DFT results

1. GaHCl2 (No. 2): r2SCAN+rVV10 volume of the unit cell 172.6 Å³, number of formula units Z 2
2. AgLiS (Cmcm): PET-OMAD-S (machine-learned potential) volume of the unit cell 213.9 Å³, number of atoms in the cell 12